Computed values

Crystal & Space group & Theory & Result \\
\hline
monoclinic Cl$_{3}$H$_{3}$O$_{2}$ & Cm & rev-vdW-DF2 & volume of the conventional unit cell 319.7 Å³; number of atoms in the cell 16 \\
cubic Cu$_{3}$P & Pm-3m & PBEsol & volume of the conventional unit cell (4 atoms) 80.05 Å³ \\